Hf2CrN3 (Immm), +1.5% biaxial strain in the (001) plane
functional: DFT (r2SCAN)
maximum distance from Cr to its first-shell neighbors: 2.274 Å
ε_⊥ (normal to the (001) plane): -0.982 %